Mg5Zn4 (P63/mcm, #193) by r2SCAN => real permittivity ε′ at 633 nm -32, imaginary permittivity ε″ at 633 nm 15